First-principles data

TlPb2NpCl8 (Pmmm) | HSE06 | calculated band gap: 3.2 eV
La2O2(O2) (C2/m) | HSE06 | calculated band gap: 5.3 eV
Sr4Zn8SnGeSi6 (I-42m), at a pressure of 2.5 GPa | PBEsol | calculated band gap: 0.0 eV
Ca2AlVO6 (Fm-3m) | PBE0-1/3 | calculated band gap: 4.0 eV
TiPt7 (100) surface (I4/mmm), slab thickness = 5.8 Å | HSE06 | calculated band gap: 0.0 eV
C9H10NO12Pr (P-1) | r2SCAN+rVV10 (remark: 4f levels left out) | calculated band gap: 3.4 eV
Ag2PbS3 (Cmc2_1) | AM05 (remark: doubtful: the gap is so narrow that the bands may be crossed or inverted) | calculated band gap: 0.1 eV
GeP2 (Pbam) | HSE06 | calculated band gap: 1.6 eV
MgSnO3 (magnesium metastannate) (Pnma) | HSE06 | calculated band gap: 4.1 eV [experimental value: MgSnO3 (phase not stated): optical gap 3.38 eV (film, direct allowed, spray-deposited from 1:1 Mg:Sn solution, annealed at 500 C, Tauc plot)]
LiAgZnF6 (P4_2nm) | HSE06 | calculated band gap: 2.8 eV
KHo(CO3)2 (C2/c) | HSE06 (remark: 4f levels left out) | calculated band gap: 6.3 eV
ZnN3 (P2_1/c), cell parameters taken from HgN3 | HSE06+D3 (remark: doubtful: a control may not isolate what it is meant to, or may not be quite as described) | calculated band gap: 3.4 eV